First-principles data

Within r²SCAN, Ta3SiC2 (10-11) [P63/mmc] (top layer Ta, then C, Si (out of SiC), 2 Ta (out of 3 Ta), Ta, C (out of SiC) and C) is found to have an E_vac − EF of 3.84 eV.
Within r²SCAN, LaCu2SiP [I4mm] is found to have a reflectivity (450 nm) of 50 %, a reflectivity (550 nm) of 47 %, a reflectivity (633 nm) of 48 % and a reflectivity (650 nm) of 48 %.
Within r2SCAN+U, SrLaTiO4 [Aem2] is found to have an average partial charge on strontium by Bader partitioning of 1.58 e, an average partial charge on lanthanum by Bader partitioning of 2.07 e, an average partial charge on titanium by Bader partitioning of 2.03 e and an average partial charge on oxygen by Bader partitioning of -1.42 e.
Within r2SCAN+rVV10, La2NTe [Cccm] is found to have an electron band mass of 0.75 m0.
Within BLYP, Hf2GaN [P63/mmc] (remark: doubtful: it includes the strain energy of another functional's geometry) is found to have an enthalpy of formation of -1.12 eV atom⁻¹.
Within r²SCAN, VWCr2 [F-43m] is found to have a cell volume per atom of 13.4 Å³ per atom.
Ti3Co2Ga [P4/mmm] was studied in GGA-PBEsol, where its cell volume per atom equals 13.5 Å³ per atom.
Within r²SCAN, LiMnP [P4/nmm] is found to have an enthalpy of formation of -0.76 eV atom⁻¹.
Y6RhSn2 [P-62m] was studied in r²SCAN, where its enthalpy of formation equals -0.69 eV atom⁻¹.
GaAl4N2P3 [I-4m2] (ε_biax = -1.6% in the (001) plane) was studied in r²SCAN, where its strain-induced change in total energy equals 4.611 meV per atom and its mean in-plane stress (negative in compression) equals -2.955 GPa.
Within HSE06, C44H24N4 [P-1] is found to have a calculated E_gap of 0.73 eV.
Within r²SCAN, MnFeO3 [R3] is found to have a magnetic moment per atom of 0.20 μB/atom.
RbNdO2 [R-3m] (at 600 kelvin) was studied in r²SCAN, where its κ_lat (a axis) equals 3.2 W m⁻¹ K⁻¹, its κL along b equals 3.2 W m⁻¹ K⁻¹ and its κ_lat (c axis) equals 1.4 W m⁻¹ K⁻¹.
V2AlN [P63/mmc] was studied in r²SCAN, where its electronic density of states at the Fermi level N(EF) equals 0.50 per eV per atom.
Within r2SCAN+rVV10, PbSn3Te4 [Pm-3m] is found to have an enthalpy of formation of -0.33 eV atom⁻¹.
A sheet of NbMoS4 (under +4% of biaxial strain in its plane) was studied in GGA-PBEsol, where its electronic density of states near the Fermi level (within about 0.4 eV) equals 0.508 states/eV per atom.